Calculations on BaFe4As4 (P4/mmm) with DFT-PBEsol yield a conventional cell volume of 165.8 Å³, a number of formula units Z of 1 and a volume per atom of 18.42 Å³.
Calculations on monoclinic Ba1 Li1 S3 Y1 (P2$_{1}$/m) with hybrid DFT (HSE06) yield a conventional cell volume (12 atoms) of 295.4 Å³.
With DFT (r2SCAN), we obtain for orthorhombic Cs2 Cu1 Mn1 S2 Se2 (Fdd2) a cell volume of 1992 Å³ and a number of formula units Z of 8.
With DFT (r2SCAN), we obtain for Sc4Ir2CuAgAl8 (Cm) a conventional cell volume (32 atoms) of 547.5 Å³ and a volume per atom of 17.11 Å³.
With MACE-MPA-0+D3(BJ) (machine-learned potential), we obtain for triclinic C$_{2}$H$_{8}$Cl$_{2}$N$_{4}$Te$_{2}$Zn (P-1) a cell volume V (38 atoms) of 590.2 Å³ and a volume per atom of 15.53 Å³.
Calculations on monoclinic Ga1 Pd2 Sc2 (C2/c) with DFT (r2SCAN) yield a volume of the unit cell (20 atoms) of 356.4 Å³ and a volume per atom of 17.82 Å³.
With r2SCAN+rVV10, we obtain for trigonal Al1 Gd1 Ge2 Zn1 (P3m1) a volume of the unit cell (5 atoms) of 102.4 Å³.
Calculations on cubic Ti1 W1 (Pm-3m) with DFT (r2SCAN) yield a volume of the unit cell of 31.68 Å³, a number of atoms in the cell of 2 and a volume per atom of 15.84 Å³.
With DFT (r2SCAN), we obtain for tetragonal Al2 Au2 U1 (P4/nmm) a unit cell volume (10 atoms) of 199.1 Å³ and a volume per atom of 19.91 Å³.
Calculations on Y3PtZn2 (P-3m1) with vdW-DF yield a cell volume (6 atoms) of 136.2 Å³.
With hybrid DFT (HSE06), we obtain for Mn2FeO3 (Ibam) a cell volume (24 atoms) of 319.4 Å³.
With DFT (LDA), we obtain for zinc-blende Si$_{0.5}$Sn$_{0.5}$ a unit cell volume (8 atoms) of 209.9 Å³ and a volume per atom of 26.23 Å³.
Calculations on hexagonal tungsten carbide with SCAN yield a unit cell volume of 20.58 Å³ and a number of atoms in the cell of 2.
With SevenNet-0 (machine-learned potential), we obtain for hexagonal Hf6 Rh1 Sn2 (P-62m) a volume of the conventional unit cell (9 atoms) of 191.9 Å³.
With HSE06+D3, we obtain for trigonal S1 Se1 Zr1 (P3m1) a volume of the unit cell of 73.83 Å³ and a number of atoms in the cell of 3.
With r2SCAN+rVV10, we obtain for La6PSe5 (C2/m) a cell volume V (Z = 2) of 672.7 Å³ and a volume per atom of 28.03 Å³.
Calculations on Ca3Hf2Te7 (I4/mmm) with DFT (r2SCAN) yield a conventional cell volume (Z = 2) of 818.1 Å³.
Calculations on tetragonal Au3 Os5 Ta24 (P4/mmm) with DFT (r2SCAN) yield a unit cell volume of 545.0 Å³, a number of atoms in the cell of 32 and a volume per atom of 17.03 Å³.
With DFT-PBEsol, we obtain for AlB2-type yttrium diboride a volume of the unit cell of 35.49 Å³ and a number of formula units Z of 1.
With DFT (r2SCAN), we obtain for cubic H1 N1 Th1 (F-43m) a unit cell volume (Z = 4) of 175.3 Å³ and a volume per atom of 14.61 Å³.
With GFN1-xTB (tight binding), we obtain for monoclinic Al1 As2 Ga2 P1 (C2) a volume of the unit cell of 544.9 Å³, a number of atoms in the cell of 24 and a volume per atom of 22.71 Å³.
Calculations on Sb2STe2 (P2/m) with PET-OMAD-S+D3(BJ) (machine-learned potential) yield a volume of the unit cell (10 atoms) of 272.1 Å³.
Calculations on rock-salt AgF (Fm-3m) with OFR2 yield a volume of the unit cell of 116.6 Å³ and a number of formula units Z of 4.
With DFT-PBEsol, we obtain for tetragonal Nb3 Ti4 (I4/mmm) a unit-cell volume (14 atoms) of 237.0 Å³.
With DFT-PBEsol, we obtain for tetragonal Hf1 O6 Pb2 Ti1 (P4/mmm) a cell volume V (10 atoms) of 130.5 Å³ and a volume per atom of 13.05 Å³.
Calculations on trigonal C1 Co1 Cr1 Ga1 (P-3m1) with DFT (r2SCAN) yield a volume of the conventional unit cell of 86.08 Å³, a number of formula units Z of 2 and a volume per atom of 10.76 Å³.
Calculations on tetragonal Au2 In1 Sb1 (P4/mmm) with SevenNet-l3i5 (machine-learned potential) yield a cell volume (Z = 1) of 96.13 Å³.
Calculations on CsRbLi2S2 (P4mm) with DFT (r2SCAN) yield a unit-cell volume (6 atoms) of 149.6 Å³ and a volume per atom of 24.93 Å³.
With DFT (r2SCAN), we obtain for trigonal Cs1 F6 Sn1 Tl1 (P312) a unit cell volume of 210.5 Å³ and a number of atoms in the cell of 9.
With r2SCAN+rVV10, we obtain for trigonal Cr1 Na1 Se6 Sn2 (P-31m) a conventional cell volume (10 atoms) of 267.1 Å³.
With AM05, we obtain for tetragonal Cu1 Ga1 V2 (P4/mmm) a unit cell volume (4 atoms) of 50.58 Å³ and a volume per atom of 12.65 Å³.
Calculations on hexagonal As1 Pd1 Y1 (P6$_{3}$mc) with DFT-PBEsol yield a cell volume of 115.8 Å³ and a number of formula units Z of 2.